BaIrAuSb2 (P4/nmm) by r²SCAN+rVV10 → electron occupation of the 5s subshell per antimony atom 1.7, DOS-weighted average of E − EF over occupied Sb 5s states -9.77 eV, electron occupation of the 5p subshell per antimony atom 3.7, DOS-weighted average of E − EF over occupied Sb 5p states -3.45 eV
hexagonal ordered Hf₂Sc₀.₅Ga₀.₅N (P-6m2) by PET-OMat-S (machine-learned potential) → B0 130 GPa
TiMnB3 (Cmcm) by r²SCAN + spin-orbit coupling → MAE density 0.45 MJ/m³, magnetic anisotropy ΔE 0.12 meV per magnetic atom
Ca4Po3Te (Pm-3m) by revTPSS → enthalpy of mixing ΔH_mix from the Fm-3m end members CaPo and CaTe 3.909 meV/atom
tetragonal LaCu₂GaSn (P4/nmm) by r²SCAN+SOC → density of electronic states g(E) within roughly 0.4 eV on either side of the Fermi level 0.416 states/eV per atom
hexagonal AgAuAl₂O₄ (P-6m2), hole carriers by HSE06 + spin-orbit coupling → thermopower S with 1e+18 carriers/cm³ at 300 K 618 μV K⁻¹, thermopower S with 1e+19 carriers/cm³ at 300 K 420 μV K⁻¹, thermopower S with 1e+20 carriers/cm³ at 300 K 227 μV K⁻¹, thermopower S with 1e+21 carriers/cm³ at 300 K 65 μV K⁻¹
monoclinic ordered CaHf₀.₅Zr₀.₅Sb₀.₅P₁.₅ (Pm), (001)-plane biaxial strain: -1% by PET-MAD-S 1.6 (machine-learned potential) → softest optical mode frequency at q = 0 (negative if unstable) 68.71 1/cm
CdGaSbSe (R3m), interstitial H, in the growth that favours it most by r²SCAN+rVV10 with HSE06 band edges → energy of defect formation with the Fermi level at the gap centre 1.73 eV
monoclinic ScGa₂AlO₆ (C2/c) by r²SCAN → formation enthalpy -2.80 eV per atom
Na4SnTe4 (P212121) by r²SCAN+rVV10 → me* 1.00 m_e
rhombohedral FeRh₄Si₂ (R-3m) by r²SCAN → elastic shear modulus 95 GPa, Young's modulus E 250 GPa
tetragonal Zn₂GaSn (I-42d) by r²SCAN → electron occupation of the 5s subshell per tin atom 1.6, DOS-weighted average of E − EF over occupied Sn 5s states -7.12 eV, electron occupation of the 5p subshell per tin atom 3.1, DOS-weighted average of E − EF over occupied Sn 5p states -2.76 eV
NiAl(110) [Pm-3m]/MnO(100) [Fm-3m] interface by r²SCAN+rVV10 (remark: this method failed a lab check: work of separation) → W_sep 1.26 J/m2
Cd3ZnSe4 (P-43m) by r²SCAN → lattice thermal conductivity along the a axis at 300 K from the Boltzmann transport equation with r2SCAN 5.72 W/mK, κ_lat,b (300 K, BTE, r2SCAN) 5.72 W/mK, c-axis κ_lat at 300 K from first-principles Boltzmann transport (r²SCAN) 5.72 W/mK, phonon mean-free-path at a normalised accumulated thermal conductivity of 0.5 at 300 K (Peierls–Boltzmann equation, r²SCAN) 137.9 nm, lattice contribution to the thermal conductivity at 300 K (directional average, single isotope per element, r2SCAN + BTE) 5.80 W/mK, fractional four-phonon contribution to the inverse lifetime of heat-carrying phonons at 300 K from Boltzmann transport theory at the r2SCAN level 24.3 %
rhombohedral Ag₂PbSnCl₆ (R3) by r²SCAN shifted to the HSE06 gap + spin-orbit coupling → photon energy hν at the 1 per micron onset of direct absorption 3.62 eV, calculated E_onset − Eg 0.05 eV, photon energy hν at the 10 per micron onset of direct absorption 3.91 eV, α at 589 nm (direct transitions only) 0.00 per μm, theoretical maximum power conversion efficiency of a 0.5 μm thick solar cell from direct absorption 0.7 %
Pt₃Ge(101) [I4/mcm]/BaSnO₃(100) [Pm-3m] interface by r²SCAN+rVV10 (remark: this method failed a lab check: work of separation) → W_sep 1.75 J/m2
C4H14F4N2Si (P21/c) by r²SCAN+rVV10 → average QTAIM charge of N -1.31 e, average QTAIM charge of H 0.15 e, average QTAIM charge of Si 3.35 e, average QTAIM charge of C 0.15 e, average QTAIM charge of F -0.87 e
tetragonal VRh₃In₂ (P4/mmm) by r²SCAN + spin-orbit coupling → V orbital magnetic moment (spin quantization axis along c) 0.012 Bohr magnetons
CaNi6Ge4 (P-6m2) by r²SCAN → electron occupation of the 3d subshell per nickel atom 8.9, DOS-weighted average of E − EF over occupied Ni 3d states -2.22 eV, electron occupation of the 4s subshell per germanium atom 1.5, DOS-weighted average of E − EF over occupied Ge 4s states -9.50 eV, electron occupation of the 4p subshell per germanium atom 3.2, DOS-weighted average of E − EF over occupied Ge 4p states -4.07 eV
GdCd3 (P63/mmc) by r²SCAN → largest local spin moment inside an integration sphere 7.26 Bohr magnetons
monoclinic Pb₄TiO₆ (Cc), electron transport by HSE06 + spin-orbit coupling → thermopower S with 1e+18 carriers/cm³ at 900 K -678 μV K⁻¹, thermopower S with 1e+19 carriers/cm³ at 900 K -479 μV K⁻¹, thermopower S with 1e+20 carriers/cm³ at 900 K -282 μV K⁻¹, thermopower S with 1e+21 carriers/cm³ at 900 K -92 μV K⁻¹
RuWO5 (Amm2), +1.5% biaxial strain in the (100) plane, other dimensions held by PET-OMat-S (machine-learned potential) → ΔE vs. the undeformed cell 8.274 meV/atom, mean in-plane stress σ∥ (positive = tensile) 6.225 GPa
cubic CaLaCo₄ (F-43m), neutral Ca antisite on the La site (Ca(La)), relative to the pure elements, supercell of 24 atoms by r²SCAN → formation enthalpy 0.01 eV
Tl2AgBr2Cl2 (Pmm2) by r²SCAN+rVV10 → EFG tensor eigenvalue Vzz for Cl 11.6 ×10²¹ V/m², asymmetry parameter η of the Cl EFG tensor 0.12, magnitude of the Cl quadrupole coupling constant 23.0 MHz, highest NQR transition frequency for Cl 11.5 MHz